First-principles data

amorphous BCN (atomic ratio B:C:N = 66:8:26, ρ = 3.087 g/cm³) by r2SCAN+rVV10 (remark: a learned potential made the glass; the glass is under strong stress) -> pressure 17.3 GPa